Computed values

1. LaAl₆ in P4/nbm: r²SCAN conventional cell volume (Z = 2) 288.3 Å³
2. Pb₂BiTaO₆ in Fm3̄m: PW91 conventional cell volume 633.5 Å³, number of formula units Z 4, volume per atom 15.84 Å³
3. La₄IrTe₃ in Cmmm: r2SCAN+rVV10 conventional cell volume (Z = 2) 522.9 Å³
4. θ-TaN in P-6m2: optB88-vdW conventional cell volume 21.92 Å³, number of formula units Z 1